Simulation summary

## La₂RhIr₃Sb₄ (P4̄m2, no. 115)
r²SCAN results
mean La Bader volume: 22.1 Å3
mean Rh Bader volume: 20.5 Å3
mean Ir Bader volume: 23.9 Å3
mean Sb Bader volume: 20.7 Å3

## La₃Rh₃Ga₂ (Cmcm, no. 63)
r²SCAN results
mean La Bader volume: 23.5 Å3
mean Rh Bader volume: 24.4 Å3
mean Ga Bader volume: 16.8 Å3

## RaSrLaBiO₆ (P1̄, no. 2)
r²SCAN results
mean Ra Bader volume: 26.4 Å3
mean Sr Bader volume: 18.5 Å3
mean La Bader volume: 18.0 Å3
mean Bi Bader volume: 12.5 Å3
mean O Bader volume: 15.5 Å3

## LaCu(SO₄)₂ (P3̄m1, no. 164)
r²SCAN results
mean La Bader volume: 18.1 Å3
mean Cu Bader volume: 12.9 Å3
mean S Bader volume: 3.5 Å3
mean O Bader volume: 14.9 Å3

## Sc₂CrFeSi₂C (Cm, no. 8)
r²SCAN results
mean Sc Bader volume: 10.7 Å3
mean Cr Bader volume: 11.4 Å3
mean Fe Bader volume: 13.1 Å3
mean Si Bader volume: 19.9 Å3
mean C Bader volume: 13.5 Å3

## ordered La₂AsSe₀.₇₅S₀.₂₅ (R3̄m, no. 166)
r²SCAN+rVV10 results
mean La Bader volume: 23.1 Å3
mean As Bader volume: 34.6 Å3
mean Se Bader volume: 33.5 Å3
mean S Bader volume: 30.8 Å3

## Mn2TaSe6 (C2/m)
r²SCAN+rVV10 results
mean Mn Bader volume: 10.4 Å3
mean Ta Bader volume: 13.3 Å3
mean Se Bader volume: 27.3 Å3

## MgMn₄O₈ (R3̄m, no. 166)
r²SCAN+U results
mean Mg Bader volume: 4.5 Å3
mean Mn Bader volume: 7.8 Å3
mean O Bader volume: 14.1 Å3

## Ti6VSn (Amm2)
r²SCAN results
mean Ti Bader volume: 15.2 Å3
mean V Bader volume: 21.7 Å3
mean Sn Bader volume: 28.2 Å3

## SrZnSb₂ (P4/nmm, no. 129)
r²SCAN+rVV10 results
mean Sr Bader volume: 20.1 Å3
mean Zn Bader volume: 16.8 Å3
mean Sb Bader volume: 36.5 Å3

## TiFeRuIr (F-43m)
r²SCAN results
mean Ti Bader volume: 8.6 Å3
mean Fe Bader volume: 10.2 Å3
mean Ru Bader volume: 17.0 Å3
mean Ir Bader volume: 20.2 Å3

## MgTi₂Co₃ (P4/mmm, no. 123)
r²SCAN results
mean Mg Bader volume: 5.6 Å3
mean Ti Bader volume: 9.6 Å3
mean Co Bader volume: 18.7 Å3

## Ti₂CoAs (P2₁/m, no. 11)
r²SCAN results
mean Ti Bader volume: 10.4 Å3
mean Co Bader volume: 17.1 Å3
mean As Bader volume: 21.2 Å3

## La14YSn (P4/mmm)
r²SCAN results
mean La Bader volume: 35.3 Å3
mean Y Bader volume: 30.3 Å3
mean Sn Bader volume: 42.1 Å3

## Ra₂HIO₆ (Cm, no. 8)
r²SCAN results
mean Ra Bader volume: 26.9 Å3
mean H Bader volume: 2.5 Å3
mean I Bader volume: 8.6 Å3
mean O Bader volume: 15.5 Å3

## Y₄CuIn₃ (P4/mmm, no. 123)
r²SCAN results
mean Y Bader volume: 18.1 Å3
mean Cu Bader volume: 25.5 Å3
mean In Bader volume: 34.3 Å3